With r2SCAN with spin–orbit coupling, we obtain for tetragonal V$_{4}$FeGe$_{3}$ (space group I4/mcm, tetragonal) a m$_{L}$(V) with spins along the c direction of -0.018 Bohr magnetons and a V orbital moment for magnetization along the a axis of -0.017 Bohr magnetons.
With GW (G0W0 from r2SCAN), we obtain for orthorhombic BaSbF$_{5}$ (space group Pbcm, orthorhombic) a calculated bandgap of 8.0 eV.
With HSE06, we obtain for substitutional Sn on the Sb site in orthorhombic Na$_{2}$AuSb (space group Cmcm, orthorhombic) a (0/1-) acceptor level above the valence band of 0.40 eV and a (0/1-) acceptor level below the conduction band of 0.26 eV.
With r2SCAN+U and HSE06, we obtain for monoclinic chromium niobate (space group C2/m, monoclinic) a maximum polar-mode LO frequency ω$_{LO}$ of 1001 cm⁻¹.